DFT results

tetragonal Ni-Pd-Cu-Al compound NiPdCuAl (space group I-4m2, no. 119) was studied in r²SCAN, where its plasma energy equals 6.54 eV, its r.m.s. Fermi speed equals 8.84 ×10⁵ m/s, its product of electrical resistivity ρ and carrier mean free path λ equals 10.2 ×10⁻¹⁶ Ω m², its lowest free-carrier plasma energy equals 5.46 eV, its max. plasma freq. equals 8.29 eV and its product of bulk resistivity and mean free path (ρ0λ) along the optimal axis equals 6.42 ×10⁻¹⁶ Ω m².
Within r2SCAN with spin–orbit coupling, n-type carriers in monoclinic ZnSnO₂ (zinc tin oxide) (space group C2/m, no. 12) is found to have a 300 K Seebeck coefficient when doped to 1e+18 carriers per cubic centimeter of -477 uV/K, a 300 K Seebeck coefficient when doped to 1e+19 carriers per cubic centimeter of -282 uV/K and a 300 K Seebeck coefficient when doped to 1e+20 carriers per cubic centimeter of -114 uV/K.
Within r2SCAN with HSE06 band edges, a Sb(Ge) center in cubic indium germanate (in the growth regime where the defect forms most readily) (remark: further charges may be stable) is found to have a formation energy with the Fermi level at midgap of -1.06 eV.
triclinic C₁₆H₁₃ClO₂S (space group P-1, no. 2) was studied in r2SCAN+rVV10, where its me* (DOS) equals 9.2 m₀, its electron effective density of states (Nc) at 300 K equals 7e+20 cm⁻³, its energy offset of the second conduction band from the first equals 0.10 eV, its hole effective mass equals 6.9 m₀, its m*_DOS,h equals 7.9 m₀ and its hole effective density of states (Nv) at 300 K equals 5.6e+20 cm⁻³.
Within MACE-MPA-0 (machine-learned potential), monoclinic Ag-Zn compound Ag₄Zn (space group C2/m, no. 12) is found to have a lowest zone-center optical phonon frequency (negative if imaginary) of 72.16 1/cm.
Within r2SCAN+rVV10, cubic AlCr₄Te₈ (aluminum chromium telluride) (space group F-43m, no. 216) is found to have an incompressibility of 44 GPa.
Within r2SCAN+D3(BJ)-ATM, orthorhombic In₂Ga₂AlAs₅ (indium gallium aluminum arsenide) (space group Imm2, no. 44) is found to have a cell volume per atom of 24.6 Å3/atom.
Within GGA-PBEsol, YPdGa6 (space group P4/mmm) is found to have a mass density of 7.058 g/cm³, a mean nearest-neighbour distance of 2.581 Å, a unit-cell edge length a of 4.274 Å, a lattice parameter c of 7.903 Å and a ⟨dNN⟩ (Y site, 16-fold coordination) of 3.296 Å.
Within r²SCAN, trigonal Ag₆PdF₈ (silver palladium fluoride) (space group P-31m, no. 162) is found to have a cell volume per atom of 14.5 Å3/atom.
Within r2SCAN+rVV10, CsCuO(110) covered by NdHg(100) (remark: this method failed a lab check: work of separation) is found to have an interfacial work of separation of 0.78 J/m2.
Within r²SCAN, Mg8Au6Al (space group R-3) is found to have a DOS at the Fermi level of 0.35 per eV per atom.
trigonal Y₂O₂(CN₂) (yttrium dioxymonocyanamide) (space group P-3m1, no. 164) (600 K) was studied in r²SCAN, where its median mean free path of heat-carrying phonons equals 9.7 nm, its median vg of heat-carrying phonons equals 3.4 km s⁻¹ and its median heat-carrier lifetime equals 2.8 ps.
Within r²SCAN, orthorhombic Sm₂ThS₅ (samarium thorium sulfide) (space group Pnma, no. 62) is found to have a static k value of 20.3.
Within r²SCAN, monoclinic NaTl₃Cu₄Te₂O₁₂ (space group C2/m, no. 12) is found to have a minimum Te–O interatomic distance of 1.88 Å, a minimum Cu–O interatomic distance of 1.95 Å, a minimum Na–O interatomic distance of 2.37 Å and a minimum Tl–O interatomic distance of 2.60 Å.
triclinic C₁₆H₂₂O₈ (space group P-1, no. 2) (at a pressure of 1 GPa) was studied in rVV10 (remark: doubtful: the cell isn't fully relaxed), where its hole effective mass (harmonic mean over directions) equals 2.347 m₀.
orthorhombic Ba-Ir-In compound BaIr₂In₃ (space group Cmcm, no. 63) was studied in r²SCAN, where its incompressibility equals 81 GPa.
Within r2SCAN+rVV10, a Co(0001)/MoB₂(01−12) (rhombohedral MoB₂ structure) stack (remark: this method failed its lab check) is found to have an interfacial work of separation of 3.91 J/m2, a work of adhesion (lesser of the work of separation and twice the metal surface energy) of 3.91 J/m2 and a Young's contact angle of 58 °.
orthorhombic Mo₃CoB₃ (molybdenum cobalt boride) (space group Cmcm, no. 63) was studied in r²SCAN, where its imaginary dielectric function ε2 (interband only) at 0.5 eV equals 96, its imaginary dielectric function ε2 (interband only) at 0.75 eV equals 63, its imaginary dielectric function ε2 (interband only) at 1 eV equals 53, its imaginary dielectric function ε2 (interband only) at 1.25 eV equals 44, its imaginary dielectric function ε2 (interband only) at 1.5 eV equals 36 and its imaginary dielectric function ε2 (interband only) at 2 eV equals 28.
Within r²SCAN, orthorhombic ScNiSi (scandium nickel silicide) (space group Pnma, no. 62) is found to have an elastic tensor component C11 of 234 GPa, an elastic tensor component C12 of 68.9 GPa, an elastic tensor component C13 of 87.0 GPa, an elastic tensor component C22 of 268 GPa, an elastic tensor component C23 of 118 GPa and an elastic tensor component C33 of 238 GPa.
hexagonal Y-Au compound YAu₃ (space group P6₃/mmc, no. 194) was studied in r²SCAN, where its ε1 at 633 nm equals -12 and its ε2 at 633 nm equals 9.8.
tetragonal Ga₂AlBN₄ (space group P-42m, no. 111) was studied in LDA, where its lowest zone-center optical phonon frequency (negative if imaginary) equals 202.6 1/cm.
cubic Ir-Cu compound IrCu₃ (space group Pm-3m, no. 221) was studied in GGA-PBEsol, where its cell volume per atom equals 12.1 Å3/atom.
monoclinic Sr₇Mn₄O₁₅ (strontium manganese oxide) (space group P2₁/c, no. 14) (600 K) was studied in r2SCAN+U, where its phonon thermal conductivity (κph) equals 1.2 W m⁻¹ K⁻¹, its isotope-pure lattice thermal conductivity (LTC) equals 1.2 W m⁻¹ K⁻¹, its κ_lat (grain size 100 nm) equals 1.2 W m⁻¹ K⁻¹, its lattice contribution to the thermal diffusivity equals 0.42 mm²/s, its CV equals 2.96 MJ/(m³ K) and its specific-heat-weighted anharmonic phonon linewidth in percent of frequency equals 6.2.
AlB2-type tungsten diboride was studied in N12, where its D(E) averaged from about 0.4 eV below to about 0.4 eV above EF equals 0.454 states/eV per atom.